ordered NiSi0.25Ge0.75 (#6) | PBEsol | volume of the unit cell (8 atoms) 102.4 Å³
Pd7In5 (#2) | r²SCAN | volume of the conventional unit cell 204.1 Å³ | number of formula units Z 1
hexagonal close-packed nickel | PBEsol | conventional cell volume (2 atoms) 21.05 Å³
SrHg3F8 (#221) | PBEsol | unit cell volume 176.1 Å³ | number of atoms in the cell 12
PtSc6Cl10 (#2) | r2SCAN+rVV10 | cell volume V (17 atoms) 396.8 Å³
Mg3Y3Zn2Al (#189) | SCAN | unit cell volume 206.0 Å³ | number of formula units Z 1 | volume per atom 22.89 Å³
Ge2H7Cl3 (#1) | r2SCAN+D4 | conventional cell volume 220.0 Å³ | number of atoms in the cell 12 | volume per atom 18.33 Å³
MgMo2Se7 (#4) | r2SCAN+rVV10 | volume of the unit cell (80 atoms) 1870 Å³
BaAl2B2O7 (#63) | r²SCAN | volume of the conventional unit cell (Z = 4) 572.4 Å³
Ba4CaGe (#11) | r²SCAN | cell volume V (48 atoms) 2400 Å³ | volume per atom 50.00 Å³
WRh3 (#221) | vdW-DF-cx | cell volume 56.32 Å³ | number of atoms in the cell 4
ZnSnO2 (#99) | PBE+D3(BJ) | conventional cell volume 67.08 Å³ | number of atoms in the cell 4